Q: What does r2SCAN give for Sc4CuAg3O8 [R-3m]?
A: The unit-cell volume (hexagonal axes) is 653.7 Å³, the number of formula units Z is 3 and the volume per atom is 13.62 Å³.

Task: estimate the r2SCAN result for NbLaO<sub>4</sub> [P-4m2, No. 115].
Answer: unit cell volume 75.50 Å³ and number of atoms in the cell 6

Q: What does PBEsol give for Rb<sub>2</sub>N<sub>2</sub>O<sub>3</sub>Se<sub>2</sub>S [Pm, No. 6]?
A: The unit cell volume is 237.8 Å³, the number of atoms in the cell is 10 and the volume per atom is 23.78 Å³.

Q: What does r2SCAN+rVV10 give for scheelite-type BaMoO4 [I41/a]?
A: The volume of the unit cell (24 atoms) is 395.5 Å³.

Q: What does HSE06 give for Fe<sub>2</sub>CdSiP [I4mm, No. 107]?
A: The volume of the unit cell (10 atoms) is 132.7 Å³ and the volume per atom is 13.27 Å³.

Q: What does PBEsol give for AlZnAu<sub>2</sub>Mg [P3m1, No. 156]?
A: The unit cell volume is 89.06 Å³ and the number of formula units Z is 1.

Q: What does optB88-vdW give for hexagonal MoP?
A: The unit cell volume is 29.41 Å³, the number of formula units Z is 1 and the volume per atom is 14.71 Å³.

Task: estimate the PBE result for Cd<sub>5</sub>Zn<sub>5</sub>Sr<sub>2</sub> [P-6m2, No. 187].
Answer: unit-cell volume 272.9 Å³, number of formula units Z 1 and volume per atom 22.74 Å³